Calculated properties

Calculations on CrSiF<sub>6</sub> (P-1) with r2SCAN+U yield an energy above hull of 0.0 meV/atom and a density of 3.43 g/cm³.